[r²SCAN] double perovskite Ba2ScSbO6: aa component of the lattice thermal conductivity tensor at 300 K (BTE with r2SCAN force constants) = 8.98 W/m·K, phonon thermal conductivity along b at 300 K from r²SCAN Boltzmann transport calculations = 8.98 W/m·K, κ_L along c at 300 K (r2SCAN-BTE) = 8.98 W/m·K, cutoff MFP giving half of the total lattice thermal conductivity at 300 K by the BTE with the r2SCAN meta-GGA = 63.0 nm, Tr(κ_L)/3 of the isotopically pure material at 300 K (BTE, r2SCAN functional) = 9.03 W/m·K, four-phonon scattering fraction for heat-carrying modes at 300 K from the Boltzmann transport equation with r2SCAN = 6.5 %
[r²SCAN] CdAlBiTe in R3m: aa component of the lattice thermal conductivity tensor at 300 K (BTE with r2SCAN force constants) = 7.02 W/m·K, phonon thermal conductivity along b at 300 K from r²SCAN Boltzmann transport calculations = 7.02 W/m·K, κ_L along c at 300 K (r2SCAN-BTE) = 6.10 W/m·K, cutoff MFP giving half of the total lattice thermal conductivity at 300 K by the BTE with the r2SCAN meta-GGA = 100.9 nm, Tr(κ_L)/3 of the isotopically pure material at 300 K (BTE, r2SCAN functional) = 6.80 W/m·K, four-phonon scattering fraction for heat-carrying modes at 300 K from the Boltzmann transport equation with r2SCAN = 24.0 %
[r²SCAN] AgAlTeS in Cc: aa component of the lattice thermal conductivity tensor at 300 K (BTE with r2SCAN force constants) = 1.17 W/m·K, phonon thermal conductivity along b at 300 K from r²SCAN Boltzmann transport calculations = 0.97 W/m·K, κ_L along c at 300 K (r2SCAN-BTE) = 1.37 W/m·K, cutoff MFP giving half of the total lattice thermal conductivity at 300 K by the BTE with the r2SCAN meta-GGA = 39.3 nm, Tr(κ_L)/3 of the isotopically pure material at 300 K (BTE, r2SCAN functional) = 1.15 W/m·K, four-phonon scattering fraction for heat-carrying modes at 300 K from the Boltzmann transport equation with r2SCAN = 21.5 %
[r²SCAN] Li3PS4 in I-42m: aa component of the lattice thermal conductivity tensor at 300 K (BTE with r2SCAN force constants) = 6.00 W/m·K, phonon thermal conductivity along b at 300 K from r²SCAN Boltzmann transport calculations = 6.00 W/m·K, κ_L along c at 300 K (r2SCAN-BTE) = 5.50 W/m·K, cutoff MFP giving half of the total lattice thermal conductivity at 300 K by the BTE with the r2SCAN meta-GGA = 28.1 nm, Tr(κ_L)/3 of the isotopically pure material at 300 K (BTE, r2SCAN functional) = 5.89 W/m·K, four-phonon scattering fraction for heat-carrying modes at 300 K from the Boltzmann transport equation with r2SCAN = 14.8 %
[r²SCAN] half-Heusler TaRhSn: aa component of the lattice thermal conductivity tensor at 300 K (BTE with r2SCAN force constants) = 19.12 W/m·K, phonon thermal conductivity along b at 300 K from r²SCAN Boltzmann transport calculations = 19.12 W/m·K, κ_L along c at 300 K (r2SCAN-BTE) = 19.12 W/m·K, cutoff MFP giving half of the total lattice thermal conductivity at 300 K by the BTE with the r2SCAN meta-GGA = 59.1 nm, Tr(κ_L)/3 of the isotopically pure material at 300 K (BTE, r2SCAN functional) = 19.49 W/m·K, four-phonon scattering fraction for heat-carrying modes at 300 K from the Boltzmann transport equation with r2SCAN = 3.2 %
[r²SCAN+rVV10] Li4NpO5 in I4/m (remark: without scattering by spins): aa component of the lattice thermal conductivity tensor at 300 K (BTE with r2SCAN force constants) = 4.14 W/m·K, phonon thermal conductivity along b at 300 K from r²SCAN Boltzmann transport calculations = 4.14 W/m·K, κ_L along c at 300 K (r2SCAN-BTE) = 4.59 W/m·K, Tr(κ_L)/3 of the isotopically pure material at 300 K (BTE, r2SCAN functional) = 4.31 W/m·K, r2SCAN-BTE phonon thermal conductivity at 300 K, maximised over all directions = 4.59 W/m·K
[r²SCAN] Li2CN2 in I4/mmm: aa component of the lattice thermal conductivity tensor at 300 K (BTE with r2SCAN force constants) = 16.25 W/m·K, phonon thermal conductivity along b at 300 K from r²SCAN Boltzmann transport calculations = 16.25 W/m·K, κ_L along c at 300 K (r2SCAN-BTE) = 13.67 W/m·K, cutoff MFP giving half of the total lattice thermal conductivity at 300 K by the BTE with the r2SCAN meta-GGA = 24.2 nm, Tr(κ_L)/3 of the isotopically pure material at 300 K (BTE, r2SCAN functional) = 15.64 W/m·K, four-phonon scattering fraction for heat-carrying modes at 300 K from the Boltzmann transport equation with r2SCAN = 33.7 %
[r²SCAN] AlSiCN in Pmn21: aa component of the lattice thermal conductivity tensor at 300 K (BTE with r2SCAN force constants) = 298.48 W/m·K, phonon thermal conductivity along b at 300 K from r²SCAN Boltzmann transport calculations = 202.36 W/m·K, κ_L along c at 300 K (r2SCAN-BTE) = 250.00 W/m·K, cutoff MFP giving half of the total lattice thermal conductivity at 300 K by the BTE with the r2SCAN meta-GGA = 621.3 nm, Tr(κ_L)/3 of the isotopically pure material at 300 K (BTE, r2SCAN functional) = 257.11 W/m·K, four-phonon scattering fraction for heat-carrying modes at 300 K from the Boltzmann transport equation with r2SCAN = 1.6 %
[r²SCAN] clinopyroxene ZnSiO3 in C2/c: aa component of the lattice thermal conductivity tensor at 300 K (BTE with r2SCAN force constants) = 2.21 W/m·K, phonon thermal conductivity along b at 300 K from r²SCAN Boltzmann transport calculations = 2.19 W/m·K, κ_L along c at 300 K (r2SCAN-BTE) = 4.92 W/m·K, cutoff MFP giving half of the total lattice thermal conductivity at 300 K by the BTE with the r2SCAN meta-GGA = 6.8 nm, Tr(κ_L)/3 of the isotopically pure material at 300 K (BTE, r2SCAN functional) = 3.34 W/m·K, four-phonon scattering fraction for heat-carrying modes at 300 K from the Boltzmann transport equation with r2SCAN = 17.3 %
[r²SCAN] Ti2SnO6 in P-31m: aa component of the lattice thermal conductivity tensor at 300 K (BTE with r2SCAN force constants) = 7.98 W/m·K, phonon thermal conductivity along b at 300 K from r²SCAN Boltzmann transport calculations = 7.98 W/m·K, κ_L along c at 300 K (r2SCAN-BTE) = 7.73 W/m·K, cutoff MFP giving half of the total lattice thermal conductivity at 300 K by the BTE with the r2SCAN meta-GGA = 85.8 nm, Tr(κ_L)/3 of the isotopically pure material at 300 K (BTE, r2SCAN functional) = 7.95 W/m·K, four-phonon scattering fraction for heat-carrying modes at 300 K from the Boltzmann transport equation with r2SCAN = 13.7 %
[r²SCAN] Ca2ZnSe2S in Cmc21: aa component of the lattice thermal conductivity tensor at 300 K (BTE with r2SCAN force constants) = 1.56 W/m·K, phonon thermal conductivity along b at 300 K from r²SCAN Boltzmann transport calculations = 2.05 W/m·K, κ_L along c at 300 K (r2SCAN-BTE) = 2.23 W/m·K, cutoff MFP giving half of the total lattice thermal conductivity at 300 K by the BTE with the r2SCAN meta-GGA = 28.1 nm, Tr(κ_L)/3 of the isotopically pure material at 300 K (BTE, r2SCAN functional) = 1.96 W/m·K, four-phonon scattering fraction for heat-carrying modes at 300 K from the Boltzmann transport equation with r2SCAN = 14.3 %
[r²SCAN+rVV10] Sc2SeS2 in Immm: aa component of the lattice thermal conductivity tensor at 300 K (BTE with r2SCAN force constants) = 13.30 W/m·K, phonon thermal conductivity along b at 300 K from r²SCAN Boltzmann transport calculations = 10.28 W/m·K, κ_L along c at 300 K (r2SCAN-BTE) = 7.11 W/m·K, cutoff MFP giving half of the total lattice thermal conductivity at 300 K by the BTE with the r2SCAN meta-GGA = 32.6 nm, Tr(κ_L)/3 of the isotopically pure material at 300 K (BTE, r2SCAN functional) = 10.38 W/m·K, four-phonon scattering fraction for heat-carrying modes at 300 K from the Boltzmann transport equation with r2SCAN = 15.3 %
[r²SCAN] Cu2ZnSnSe2S2 in Fmm2: aa component of the lattice thermal conductivity tensor at 300 K (BTE with r2SCAN force constants) = 7.32 W/m·K, phonon thermal conductivity along b at 300 K from r²SCAN Boltzmann transport calculations = 8.19 W/m·K, κ_L along c at 300 K (r2SCAN-BTE) = 6.22 W/m·K, cutoff MFP giving half of the total lattice thermal conductivity at 300 K by the BTE with the r2SCAN meta-GGA = 195.8 nm, Tr(κ_L)/3 of the isotopically pure material at 300 K (BTE, r2SCAN functional) = 7.34 W/m·K, four-phonon scattering fraction for heat-carrying modes at 300 K from the Boltzmann transport equation with r2SCAN = 16.6 %
[r²SCAN] CdSnTeO6 in P312: aa component of the lattice thermal conductivity tensor at 300 K (BTE with r2SCAN force constants) = 9.41 W/m·K, phonon thermal conductivity along b at 300 K from r²SCAN Boltzmann transport calculations = 9.41 W/m·K, κ_L along c at 300 K (r2SCAN-BTE) = 5.31 W/m·K, cutoff MFP giving half of the total lattice thermal conductivity at 300 K by the BTE with the r2SCAN meta-GGA = 37.7 nm, Tr(κ_L)/3 of the isotopically pure material at 300 K (BTE, r2SCAN functional) = 8.21 W/m·K, four-phonon scattering fraction for heat-carrying modes at 300 K from the Boltzmann transport equation with r2SCAN = 7.1 %
[r²SCAN+rVV10] CsAgThS3 in Cmcm: aa component of the lattice thermal conductivity tensor at 300 K (BTE with r2SCAN force constants) = 3.59 W/m·K, phonon thermal conductivity along b at 300 K from r²SCAN Boltzmann transport calculations = 0.90 W/m·K, κ_L along c at 300 K (r2SCAN-BTE) = 2.62 W/m·K, cutoff MFP giving half of the total lattice thermal conductivity at 300 K by the BTE with the r2SCAN meta-GGA = 17.7 nm, Tr(κ_L)/3 of the isotopically pure material at 300 K (BTE, r2SCAN functional) = 2.38 W/m·K, four-phonon scattering fraction for heat-carrying modes at 300 K from the Boltzmann transport equation with r2SCAN = 14.2 %
[r²SCAN+rVV10] LaCuTeS in P21/c: aa component of the lattice thermal conductivity tensor at 300 K (BTE with r2SCAN force constants) = 1.75 W/m·K, phonon thermal conductivity along b at 300 K from r²SCAN Boltzmann transport calculations = 2.59 W/m·K, κ_L along c at 300 K (r2SCAN-BTE) = 1.81 W/m·K, cutoff MFP giving half of the total lattice thermal conductivity at 300 K by the BTE with the r2SCAN meta-GGA = 30.4 nm, Tr(κ_L)/3 of the isotopically pure material at 300 K (BTE, r2SCAN functional) = 2.06 W/m·K, four-phonon scattering fraction for heat-carrying modes at 300 K from the Boltzmann transport equation with r2SCAN = 9.0 %
[r²SCAN] antifluorite Na2O: aa component of the lattice thermal conductivity tensor at 300 K (BTE with r2SCAN force constants) = 9.96 W/m·K, phonon thermal conductivity along b at 300 K from r²SCAN Boltzmann transport calculations = 9.96 W/m·K, κ_L along c at 300 K (r2SCAN-BTE) = 9.96 W/m·K, cutoff MFP giving half of the total lattice thermal conductivity at 300 K by the BTE with the r2SCAN meta-GGA = 18.1 nm, Tr(κ_L)/3 of the isotopically pure material at 300 K (BTE, r2SCAN functional) = 9.97 W/m·K, four-phonon scattering fraction for heat-carrying modes at 300 K from the Boltzmann transport equation with r2SCAN = 12.0 %